{"compound": "β-ZrSi", "space_group": "Cmcm", "method": "r2SCAN", "unit cell volume [Å³]": 141.0, "number of formula units Z": 4}
{"compound": "infinite-layer YNiO2", "method": "CHGNet 0.3.0 (machine-learned potential)", "unit cell volume (Z = 1) [Å³]": 46.39}
{"compound": "Na2SrCdSb2", "space_group": "P-4m2, no. 115", "method": "r2SCAN", "unit cell volume (6 atoms) [Å³]": 195.6, "volume per atom [Å³]": 32.60}
{"compound": "YGaF6", "space_group": "Fm-3m", "method": "LDA", "unit cell volume [Å³]": 515.5, "number of formula units Z": 4, "volume per atom [Å³]": 16.11}
{"compound": "Cu2ReCl6", "space_group": "R-3, no. 148", "method": "optB88-vdW", "unit cell volume (hexagonal axes, 27 atoms) [Å³]": 587.8, "volume per atom [Å³]": 21.77}
{"compound": "Ba2Cd3In", "space_group": "Cm, no. 8", "method": "r2SCAN", "unit cell volume (Z = 2) [Å³]": 388.1}
{"compound": "Gd2O", "space_group": "R-3m, no. 166", "method": "r2SCAN", "unit cell volume (hexagonal axes, Z = 3) [Å³]": 194.8}
{"compound": "MgZn2SbS4", "space_group": "I-42m", "method": "HSE06", "unit cell volume (16 atoms) [Å³]": 372.8}
{"compound": "As5SbSe2Te7", "space_group": "P3m1, no. 156", "method": "r2SCAN+D3(BJ)", "unit cell volume (15 atoms) [Å³]": 413.0}
{"compound": "theta-Al2Cu", "space_group": "I4/mcm, no. 140", "method": "r2SCAN", "unit cell volume [Å³]": 172.8, "number of formula units Z": 4}
{"compound": "wurtzite SiGe", "space_group": "P63mc", "method": "revPBE", "unit cell volume (4 atoms) [Å³]": 89.76, "volume per atom [Å³]": 22.44}
{"compound": "Ca2Zn5Al2", "space_group": "P4/mmm, no. 123", "method": "PET-OMAD-S (machine-learned potential)", "unit cell volume (9 atoms) [Å³]": 171.8}